{"formula": "K₂CdSn", "sg": "Cmcm, no. 63", "case": "temperature: 300, doping: 20", "xc": "r2SCAN", "electron conductivity effective mass m*_c (n = 10²⁰ cm⁻³, T = 300 K) [m₀]": 0.53, "complexity factor (n-type, 10²⁰ carriers/cm³, 300 K)": 1.9, "(S²σ)_max for electron doping (CRTA, τ = 10 fs, T = 300 K) [μW/(cm K²)]": 5.8, "peak thermoelectric power factor (PF) for electrons along the most favorable axis at 300 K with a constant relaxation time of 10 fs [μW/(cm K²)]": 14.7, "n-type power factor anisotropy at 300 K (best-axis peak over worst-axis value at the same doping)": 12.5, "inertial (conductivity) effective mass at 300 K with 10²⁰ holes/cm³ [m₀]": 0.91}